Simulation summary

Task: estimate the DFT-r2SCAN result for tetragonal W5Si3 (space group I4/mcm).
Answer: volume of the unit cell 457.0 Å³ and number of atoms in the cell 32

Task: estimate the PET-OMAD-S (machine-learned potential) result for rhombohedral Sn4TeSeS6 (space group R3m).
Answer: volume of the unit cell (hexagonal axes, 36 atoms) 878.4 Å³

Q: What does r2SCAN+rVV10 give for triclinic VOSe (space group P1)?
A: The volume of the unit cell is 1134 Å³ and the number of formula units Z is 24.

Q: What does DFT-PBEsol give for trigonal ZrRuSb (space group P31m)?
A: The volume of the unit cell (9 atoms) is 168.0 Å³.

Task: estimate the DFT-PBEsol result for fluorite UO2.
Answer: volume of the unit cell (12 atoms) 153.6 Å³

Q: What does DFT-PBEsol give for orthorhombic Au3BiO6 (space group Cmmm)?
A: The volume of the unit cell (Z = 2) is 273.8 Å³.

Q: What does r2SCAN+rVV10 give for CaCuAs (space group P63/mmc)?
A: The volume of the unit cell (Z = 2) is 117.3 Å³.

Q: What does r2SCAN+rVV10 give for trigonal La3PSe2 (space group P-3m1)?
A: The volume of the unit cell (6 atoms) is 167.7 Å³ and the volume per atom is 27.95 Å³.

Q: What does SevenNet-0 (machine-learned potential) give for hexagonal ThFePb (space group P-62m)?
A: The volume of the unit cell is 200.8 Å³, the number of formula units Z is 3 and the volume per atom is 22.31 Å³.

Task: estimate the PET-OMat-S+D3(BJ) (machine-learned potential) result for tetragonal Ga2GeTe (space group I-42d).
Answer: volume of the unit cell 427.0 Å³ and number of atoms in the cell 16

Task: estimate the optPBE-vdW result for rhombohedral Co2Cu5 (space group R-3m).
Answer: volume of the unit cell (hexagonal axes, 21 atoms) 247.3 Å³ and volume per atom 11.78 Å³

Q: What does DFT-PBEsol give for tetragonal Au2CdGeTe4 (space group I-4)?
A: The volume of the unit cell is 494.0 Å³ and the number of atoms in the cell is 16.

Q: What does PET-OMAD-S (machine-learned potential) give for orthorhombic TiIr2NbO8 (space group Cmmm)?
A: The volume of the unit cell is 260.2 Å³, the number of formula units Z is 2 and the volume per atom is 10.84 Å³.

Q: What does vdW-DF3-opt2 give for cubic BaNa2Mg (space group Fm-3m)?
A: The volume of the unit cell is 585.4 Å³, the number of atoms in the cell is 16 and the volume per atom is 36.59 Å³.

Task: estimate the DFT-r2SCAN result for LiPrTiO4 (space group P4/nmm).
Answer: volume of the unit cell (14 atoms) 169.4 Å³

Task: estimate the WC result for cubic TaNb3 (space group Fm-3m).
Answer: volume of the unit cell 283.4 Å³ and number of formula units Z 4

Task: estimate the PBEsol+U result for orthorhombic ErOF (space group Cmme).
Answer: volume of the unit cell (Z = 4) 135.7 Å³

Task: estimate the DFT-r2SCAN result for monoclinic Sm4RhSn4 (space group C2/m).
Answer: volume of the unit cell (72 atoms) 1926 Å³ and volume per atom 26.75 Å³

Q: What does MACE-MPA-0 (machine-learned potential) give for trigonal CsInBiH (space group P3m1)?
A: The volume of the unit cell (Z = 1) is 135.8 Å³.

Q: What does revTPSS give for orthorhombic YbCl2 (space group Pbca)?
A: The volume of the unit cell (24 atoms) is 591.6 Å³.

Task: estimate the DFT-r2SCAN result for full-Heusler Co2CrGe.
Answer: volume of the unit cell (Z = 4) 184.0 Å³

Q: What does PBE+U give for monoclinic SrMn2VO6 (space group C2/m)?
A: The volume of the unit cell (40 atoms) is 495.6 Å³ and the volume per atom is 12.39 Å³.

Q: What does DFT-r2SCAN give for orthorhombic CuAg5 (space group Cmmm)?
A: The volume of the unit cell (Z = 2) is 196.7 Å³ and the volume per atom is 16.39 Å³.

Q: What does PBE+U give for cubic Cu4MnF7 (space group F-43m)?
A: The volume of the unit cell is 757.9 Å³ and the number of formula units Z is 4.

Task: estimate the DFT-r2SCAN result for trigonal NaAsF6 (space group P312).
Answer: volume of the unit cell (Z = 1) 106.5 Å³

Task: estimate the DFT-PBE result for cubic Li3AgF4 (space group Im-3m).
Answer: volume of the unit cell 172.8 Å³ and number of atoms in the cell 16

Q: What does vdW-DF-cx give for trigonal Ge2Se3 (space group P-3m1)?
A: The volume of the unit cell is 108.6 Å³ and the number of atoms in the cell is 5.

Q: What does DFT-PBE give for Ca2MnIn8 (space group P4/mmm)?
A: The volume of the unit cell is 279.4 Å³ and the number of atoms in the cell is 11.

Q: What does r2SCAN+rVV10 give for monoclinic RbAgAl2Se4 (space group P2)?
A: The volume of the unit cell is 242.8 Å³, the number of atoms in the cell is 8 and the volume per atom is 30.35 Å³.

Q: What does DFT-r2SCAN give for cubic Sc2RuNi (space group Fm-3m)?
A: The volume of the unit cell (Z = 4) is 255.9 Å³.

Q: What does r2SCAN+D3(BJ) give for SnPtS2Se2 (space group P2/m)?
A: The volume of the unit cell (Z = 1) is 135.3 Å³.

Task: estimate the DFT-PBEsol result for orthorhombic HfTi2N2 (space group Immm).
Answer: volume of the unit cell (10 atoms) 120.8 Å³